Computed values

Sr₂TiTaO₆ (space group P-1, triclinic) was studied in r²SCAN+U, where its average on-site plus induced spin moment μs per Ti equals 1 μB.
The (0 2 1) face of ScTe₅ (space group Cmcm, orthorhombic) was studied in DFT (r2SCAN), where its E_vac − EF equals 5.3 eV.
SrPdH₆ (space group R-3m, rhombohedral) was studied in DFT (r2SCAN), where its wavenumber of the lowest-lying optical phonon at the Brillouin zone centre (negative if imaginary) equals 88.79 cm⁻¹, its ε∞ (isotropic average) equals 4.812, its mean long-wavelength refractive index equals 2.194 and its birefringence n∥ − n⊥ relative to the optic axis equals 0.049.
Within DFT (r2SCAN), Sc₃Sn (space group I4/mmm, tetragonal) is found to have an ε2 at 3 eV excluding the intraband (Drude) term of 9.6 and an ε2 at 5 eV excluding the intraband (Drude) term of 9.4.
CaNbF₆ (space group C2, monoclinic) was studied in r²SCAN shifted to the HSE06 gap, where its refractive index along the b axis at 589 nm equals 1.51, its index of refraction along a at a wavelength of 589 nm equals 1.52 and its refractive index n in the crystallographic c direction at λ = 589 nm equals 1.53.
Within DFT (r2SCAN), Ba₄SrSn₃O₁₂ (space group Im-3m, cubic) is found to have a cell volume per atom of 16 Å3/atom.
NdZnSbO (space group P4/nmm) was studied in r²SCAN + SOC (remark: The undoped crystal's own electrons and holes change the coefficient by 10 μV/K or more up to 10¹⁸ per cm³ at 300 K, up to 10¹⁹ at 600 K and up to 10²⁰ at 900 K, and the second set's often at heavier doping and lower temperature too. Those values, of which some even have their sign reversed, hang on the gap, and on giving electrons and holes the same relaxation time. r2SCAN usually makes a gap too narrow. In the DFT code and without spin-orbit coupling, HSE06 gives these bands a gap of 0.83 eV), where its Seebeck coefficient along a at zero doping and T = 300 K equals -147 uV/K, its Seebeck coefficient along a at zero doping and T = 600 K equals -92 uV/K, its Seebeck coefficient along a at zero doping and T = 900 K equals -51 uV/K, its thermoelectric power of the undoped crystal parallel to the c axis at 300 K equals -34 uV/K, its thermoelectric power of the undoped crystal parallel to the c axis at 600 K equals 25 uV/K and its thermoelectric power of the undoped crystal parallel to the c axis at 900 K equals 26 uV/K.
BaAu6In4 (space group P-6) was studied in hybrid DFT (HSE06), where its calculated band gap Eg equals 0.0 eV.
Within r²SCAN+rVV10 with HSE06 band edges, a vacancy on the magnesium sublattice in pyrite-type MgTe₂ (space group Pa-3, cubic) (remark: further charges may be stable) is found to have a number of unpaired electrons in the 0 charge state of 0.00, a number of unpaired electrons in the -1 charge state of 1 and a number of unpaired electrons in the -2 charge state of 0.00.
Within DFT (r2SCAN), Fe₂CoAuN (space group P4/mmm, tetragonal) is found to have a calculated density of 11 g/cc.
Within DFT (r2SCAN), Fe₃RhAl₄ (space group P4/mmm, tetragonal) is found to have an atomisation energy per atom of 4.65 eV/atom and a calculated density of 6.17 g/cc.
The (3 1 0) face of A15 Mo₃Al (space group Pm-3n, cubic) was studied in DFT-PBEsol, where its E_vac − EF equals 4.4 eV.
NiCu₂Al₂ (space group C2/c, monoclinic) was studied in DFT (r2SCAN), where its EFG Vzz (Ni) equals 2.78 ×10²¹ V/m², its asymmetry parameter η of the Ni EFG tensor equals 0.11, its unsigned quadrupole coupling constant (QCC) of Ni equals 10.9 MHz, its frequency of the uppermost Ni NQR line equals 5.45 MHz, its EFG Vzz (Cu) equals 2.22 ×10²¹ V/m² and its asymmetry parameter η of the Cu EFG tensor equals 0.64.
Within hybrid DFT (HSE06), Na₂LiGaF₆ (space group Fm-3m, cubic) is found to have a calculated band gap Eg of 8.4 eV.
A rhenium-for-molybdenum substitution (next to 2 V and 6 W) in VW₅Mo₆ (space group Immm, orthorhombic) (1 in 12) was studied in r²SCAN+SOC (remark: doubtful: it includes the strain energy of another functional's geometry), where its substitution energy equals -0.2 eV.
Within DFT (r2SCAN), Ca₃Y (space group R-3m, rhombohedral) is found to have an interstitial electron count per f.u. of 0.13.